Simulation summary

According to HSE06+BSE, RbLuO2 (P63/mmc) has a refractive index at 589 nm with excitons of 1.952.
According to G0W0+BSE, Li2H6PtO6 (P-3) has a refractive index at 589 nm with excitons of 1.813.
At the HSE06+BSE level, AlN (Fm-3m) (shear strain of +2.4% between the [110] and [001] directions) shows a refractive index at 589 nm with excitons of 2.385. When unstrained AlN (P63mc) is measured, the refractive index is 2.15 (at 413.3 nm).
According to G0W0+BSE, LiInO2 (I41/amd) has a refractive index at 589 nm with excitons of 2.083.